C₁₂H₁₀AgN₅O₃ in P1̄
functional: r²SCAN+rVV10
main component V_zz of the EFG tensor at Ag: -17.7 ×10²¹ V/m²
Ag-site field-gradient asymmetry parameter: 0.29

bismuth(III) selenite in P2₁/c, F atom occupying an O lattice site (FO), Wyckoff position 4e at (0.06, 0.05, 0.43)
functional: HSE06
remark: further charges may be stable
ε(1+/1-) − E_v: 2.67 eV
E_c − ε(1+/1-): 2.10 eV

ScInBiO₂ in I4mm, -2.4% (001) biaxial strain
functional: HSE06
volume: 17.6 Å3/atom

(O₂)SnF₅ in C2
functional: r²SCAN+rVV10 and HSE06
ε_s: 10.5

FeVAsO₆ in P4₂nm, T = 300 K
functional: r²SCAN+U
size of cubic forces relative to harmonic forces in per cent for classical thermal motion: 12
percent of heat-carrying phonon scattering due to four-phonon processes: 5
percentage of lattice thermal conductivity from wave-like tunnelling: 5

Cs₁₃Fe₁₇O₃₂ in I4̄
functional: r²SCAN+U
net spin moment: 0.08 Bohr magnetons per atom

ScCu₂Co in P4/mmm
functional: LDA
heat of formation: -0.19 eV atom⁻¹

Li3AcBi2 in P-3m1
functional: SevenNet-l3i5 (machine-learned potential)
lowest Γ-point phonon frequency excluding acoustic modes (imaginary reported as negative): 42.99 cm⁻¹

BaCuF4 in I4/mcm
functional: r2SCAN
density ρ: 4.69 g/cc
ΔE vs. competing phases: 20 meV per atom
cohesive energy per atom: 4.59 eV atom⁻¹

La₂Cu₃Si in Fmmm
functional: r2SCAN
bare intraband plasma frequency ħω_p: 2.98 eV
lowest bare plasma energy over all polarisations: 2.52 eV
energy of the lowest plasmon mode: 12.62 eV
plasmonic quality factor −ε_1/ε_2 at 633 nm: 0.52
solar absorptance at zero transmittance: 40 %
fraction of daylight transmitted by a 10-nm-thick film: 38 %

Hf₂TiSe₄Te₂ in P3m1, under +6.75% shear between [112̄0] and [0001]
functional: SG4
D(E) averaged from about 0.2 eV below to about 0.2 eV above E_F: 0.260 states/eV per atom

Ag₂CdSnTe₄(001) slab in I4̄2m
functional: r2SCAN
VBM depth below vacuum: 5.19 eV

CrTa₂O₅N in Pmn2₁
functional: r²SCAN+U
average Bader volume of Cr: 7.9 Å3
average Bader volume of Ta: 9.2 Å3
average Bader volume of O: 12.3 Å3
average Bader volume of N: 13.2 Å3

CsCuNpS₃ in Cmcm
functional: r²SCAN+rVV10
shear modulus μ: 25.6 GPa
E: 63.0 GPa
Poisson's ratio (μ): 0.23
density ρ: 5.67 g/cc
bulk modulus: 36.6 GPa
Ranganathan–Ostoja-Starzewski anisotropy index: 1.0

La5AgSe8 in I-4
functional: r2SCAN
volume: 26.6 Å3/atom

scandium monoantimonide in Pm3̄m
functional: r2SCAN
plasma frequency: 4.14 eV
rms band velocity at the Fermi level: 4.70 ×10⁵ m/s
product of resistivity and mean free path: 15.2 ×10⁻¹⁶ Ω m²